First-principles data

SnPt$_{6}$Ge [P4/mmm, tetragonal]; r2SCAN meta-GGA; average QTAIM atomic volume of Pt: 16.8 Å3; average QTAIM atomic volume of Sn: 13.4 Å3; average QTAIM atomic volume of Ge: 12.0 Å3
Zn$_{3}$Rb$_{2}$O$_{4}$ [C2/c, monoclinic]; r2SCAN meta-GGA; average QTAIM atomic volume of Rb: 23.5 Å3; average QTAIM atomic volume of Zn: 10.9 Å3; average QTAIM atomic volume of O: 14.8 Å3
Cr$_{3}$Fe$_{2}$MgO$_{8}$ [Cm, monoclinic]; r2SCAN+U; average QTAIM atomic volume of Mg: 5.3 Å3; average QTAIM atomic volume of Fe: 9.5 Å3; average QTAIM atomic volume of Cr: 7.7 Å3; average QTAIM atomic volume of O: 12.6 Å3
CrFeRb$_{2}$F$_{6}$ [I4/mmm, tetragonal]; r2SCAN+U; average QTAIM atomic volume of Rb: 23.1 Å3; average QTAIM atomic volume of Fe: 9.5 Å3; average QTAIM atomic volume of Cr: 10.5 Å3; average QTAIM atomic volume of F: 14.1 Å3
Ga$_{2}$TlRbBr$_{8}$ [R$\bar{3}$, rhombohedral]; r2SCAN+rVV10; average QTAIM atomic volume of Rb: 30.8 Å3; average QTAIM atomic volume of Tl: 33.8 Å3; average QTAIM atomic volume of Ga: 12.6 Å3; average QTAIM atomic volume of Br: 39.8 Å3
L12 Rh$_{3}$Th; r2SCAN meta-GGA; average QTAIM atomic volume of Th: 17.8 Å3; average QTAIM atomic volume of Rh: 17.1 Å3
InCu$_{2}$Sr$_{2}$ [C2/c, monoclinic]; r2SCAN meta-GGA; average QTAIM atomic volume of Sr: 21.1 Å3; average QTAIM atomic volume of Cu: 24.7 Å3; average QTAIM atomic volume of In: 35.6 Å3
MoNb$_{10}$ [C2/m, monoclinic]; r2SCAN meta-GGA; average QTAIM atomic volume of Nb: 17.6 Å3; average QTAIM atomic volume of Mo: 19.6 Å3
RhNiF$_{4}$ [P$\bar{1}$, triclinic]; r2SCAN+U; average QTAIM atomic volume of Ni: 9.0 Å3; average QTAIM atomic volume of Rh: 14.2 Å3; average QTAIM atomic volume of F: 11.6 Å3
Bi$_{2}$RhCoZr$_{2}$ [Pm, monoclinic]; r2SCAN meta-GGA; average QTAIM atomic volume of Zr: 15.5 Å3; average QTAIM atomic volume of Co: 16.9 Å3; average QTAIM atomic volume of Rh: 22.1 Å3; average QTAIM atomic volume of Bi: 27.5 Å3
C14H10Cu2N6O [Pc]; r2SCAN+rVV10; average QTAIM atomic volume of Cu: 13.2 Å3; average QTAIM atomic volume of C: 11.0 Å3; average QTAIM atomic volume of O: 16.0 Å3; average QTAIM atomic volume of N: 16.1 Å3; average QTAIM atomic volume of H: 6.2 Å3
FeWSi [Pnma, orthorhombic]; r2SCAN meta-GGA; average QTAIM atomic volume of W: 15.1 Å3; average QTAIM atomic volume of Fe: 10.9 Å3; average QTAIM atomic volume of Si: 12.6 Å3